Simulation summary

We ran r2SCAN+rVV10 with HSE06 band edges on the rhombohedral Ba3W2O9(01-12)/cubic CaS(100) heterointerface and found that its valence offset (film less substrate) is -2.17 eV and its conduction offset (film less substrate) is -0.64 eV.